Simulation summary

Mg₅S₄Se (R3m) by DFT (PBE) → unit cell volume (hexagonal axes) 733.3 Å³, number of atoms in the cell 30